DFT results

Q: What does PET-OMAD-S+D3(BJ) (machine-learned potential) give for Al₄InP₅ (space group R3m, rhombohedral)?
A: The unit-cell volume (hexagonal axes) is 625.2 Å³ and the number of formula units Z is 3.

Task: estimate the LAK result for Al₂AsP (space group P4̄m2, tetragonal).
Answer: unit-cell volume 88.39 Å³ and number of formula units Z 1

Q: What does PBE+U give for Al₂K₂O₇V₂ (space group Cm, monoclinic)?
A: The unit-cell volume is 490.6 Å³ and the number of formula units Z is 2.

Q: What does r2SCAN+rVV10 give for Ni2GeSb (space group P-6m2)?
A: The unit-cell volume is 61.12 Å³ and the number of atoms in the cell is 4.

Task: estimate the HSEsol result for HfZrInAl (space group P4mm).
Answer: unit-cell volume (4 atoms) 79.07 Å³

Q: What does DFT-HSE06 give for CY₂ electride?
A: The unit-cell volume (hexagonal axes) is 207.5 Å³, the number of atoms in the cell is 9 and the volume per atom is 23.06 Å³.

Q: What does DFT-PBE give for PbSnTe₂ (space group R3̄m, rhombohedral)?
A: The unit-cell volume (hexagonal axes, Z = 3) is 410.1 Å³.

Task: estimate the PET-OMAD-S (machine-learned potential) result for BaPb₆Sr (space group Fm3̄m, cubic).
Answer: unit-cell volume 996.6 Å³ and number of formula units Z 4

Task: estimate the r2SCAN+U+rVV10 result for delafossite CuO₂Sc (space group R3̄m, rhombohedral).
Answer: unit-cell volume (hexagonal axes, 12 atoms) 151.7 Å³ and volume per atom 12.64 Å³

Q: What does r2SCAN+rVV10 give for AsAuS (space group Pca2₁, orthorhombic)?
A: The unit-cell volume is 262.3 Å³, the number of formula units Z is 4 and the volume per atom is 21.86 Å³.

Task: estimate the DFT-r2SCAN result for YLuGe2O7 (space group C2).
Answer: unit-cell volume 303.3 Å³ and number of atoms in the cell 22

Task: estimate the DFT-r2SCAN result for C₂CdGaSc (space group P4̄m2, tetragonal).
Answer: unit-cell volume (5 atoms) 78.03 Å³ and volume per atom 15.61 Å³

Q: What does PET-MAD-S 1.6 (machine-learned potential) give for KNa2LaI6 (space group R3)?
A: The unit-cell volume (hexagonal axes, 30 atoms) is 1289 Å³.

Q: What does DFT-r2SCAN give for FeZn₂Zr₃ (space group Cmmm, orthorhombic)?
A: The unit-cell volume (24 atoms) is 429.1 Å³ and the volume per atom is 17.88 Å³.

Q: What does DFT (LDA) give for AlInO₈V₂ (space group C2/m, monoclinic)?
A: The unit-cell volume is 280.1 Å³, the number of atoms in the cell is 24 and the volume per atom is 11.67 Å³.

Task: estimate the DFT-r2SCAN result for ordered Zr₀.₅Ti₀.₅O₂ (space group P2/c, monoclinic).
Answer: unit-cell volume 127.2 Å³ and number of atoms in the cell 12

Task: estimate the PET-MAD-S 1.6 (machine-learned potential) result for AlScSe₂Te₂Zn (space group C2, monoclinic).
Answer: unit-cell volume (Z = 2) 414.3 Å³

Q: What does DFT-PBEsol give for ordered Ta₀.₅Nb₀.₅Zn (space group P4mm, tetragonal)?
A: The unit-cell volume is 65.09 Å³ and the number of atoms in the cell is 4.

Q: What does r2SCAN+rVV10 give for BaIrSb₂ (space group Cmcm, orthorhombic)?
A: The unit-cell volume (16 atoms) is 432.6 Å³.

Task: estimate the DFT-r2SCAN result for Mg₄O₁₆TeW₃ (space group C2, monoclinic).
Answer: unit-cell volume 525.4 Å³ and number of atoms in the cell 48

Q: What does DFT-r2SCAN give for CdCs₄H₂Sb₂Zn (space group Pm, monoclinic)?
A: The unit-cell volume is 376.6 Å³ and the number of formula units Z is 1.

Q: What does DFT-r2SCAN give for Ta3Ru (space group P4/mmm)?
A: The unit-cell volume is 67.15 Å³ and the number of atoms in the cell is 4.

Q: What does PET-OMat-S (machine-learned potential) give for Cd₃HgSe₅Zn (space group Cm, monoclinic)?
A: The unit-cell volume (40 atoms) is 1149 Å³.

Task: estimate the r2SCAN+rVV10 result for HgSnSr₂ (space group P4/mmm, tetragonal).
Answer: unit-cell volume (4 atoms) 127.1 Å³ and volume per atom 31.77 Å³

Q: What does SevenNet-l3i5 (machine-learned potential) give for AsIn₆P₂Sb₃ (space group Pmm2, orthorhombic)?
A: The unit-cell volume (Z = 1) is 382.4 Å³.

Task: estimate the DFT-r2SCAN result for SSn₆Te₅ (space group P3̄m1, trigonal).
Answer: unit-cell volume (12 atoms) 370.9 Å³ and volume per atom 30.91 Å³

Task: estimate the DFT-PBEsol result for HfNiSi₂ (space group Cmcm, orthorhombic).
Answer: unit-cell volume 225.9 Å³, number of atoms in the cell 16 and volume per atom 14.12 Å³

Task: estimate the DFT-r2SCAN result for Ba₂CuIrN₂ (space group P4₂/mnm, tetragonal).
Answer: unit-cell volume (12 atoms) 240.0 Å³

Q: What does vdW-DF-C09 give for CdS₄Sn₃ (space group C2/m, monoclinic)?
A: The unit-cell volume (Z = 4) is 751.3 Å³.

Task: estimate the DFT-r2SCAN result for DyIn₃Rh₄ (space group P4/mmm, tetragonal).
Answer: unit-cell volume (8 atoms) 137.3 Å³

Q: What does HSE06+D3 give for Br₂Mg₂Se (space group R3̄m, rhombohedral)?
A: The unit-cell volume (hexagonal axes, Z = 3) is 344.8 Å³ and the volume per atom is 22.99 Å³.

Q: What does DFT-r2SCAN give for AlMn₈ (space group Fmmm, orthorhombic)?
A: The unit-cell volume (36 atoms) is 513.0 Å³.